Simulation summary

* AuCd-type NbPt: PBEsol+DMFT Sommerfeld coefficient γ 3.912 mJ/(mol K²)
* In1 Nb2 O6 in C2/m, No. 12, at p = 16 GPa: PBEsol+DMFT Sommerfeld coefficient γ 20.646 mJ/(mol K²)
* Co2 Mo2 Ta1 Ti2 W1 in Pmm2, No. 25, superlattice period 1 + 1: PBEsol+DMFT Sommerfeld coefficient γ 30.976 mJ/(mol K²)
* cubic perovskite BaNbO3, (111) in-plane biaxial strain of +1%, no out-of-plane cell relaxation: PBEsol+DMFT Sommerfeld coefficient γ 4.700 mJ/(mol K²)
* Co8 Fe1 (100) surface in I4/mmm, No. 139, 3.7 Å thick layer: PBEsol+DMFT Sommerfeld coefficient γ 210.06 mJ/(mol K²)
* O1 Sc1 Ti1 in P4/nmm, No. 129: PBEsol+DMFT Sommerfeld coefficient γ 5.928 mJ/(mol K²)
* Fe1 Mn2 Mo2 in P4/n, No. 85, superlattice period 2 + 2: PBEsol+DMFT Sommerfeld coefficient γ 93.50 mJ/(mol K²)
* Fe2PdPtTe8 in C2/m: PBEsol+DMFT Sommerfeld coefficient γ 41.26 mJ/(mol K²)
* Rh1 Sn2 in Fm-3m, No. 225: PBEsol+DMFT Sommerfeld coefficient γ 2.751 mJ/(mol K²)
* CoGaGe in P4/nmm, +2.4% biaxial strain in the (001) plane, other dimensions held: PBEsol+DMFT Sommerfeld coefficient γ 8.313 mJ/(mol K²)
* Ag4 Ni1 Sn1 in C2/m, No. 12, in the unit cell of PdAg4Sn: PBEsol+DMFT Sommerfeld coefficient γ 8.892 mJ/(mol K²)
* Co1 In4 in Pm-3m, No. 221: PBEsol+DMFT Sommerfeld coefficient γ 6.030 mJ/(mol K²)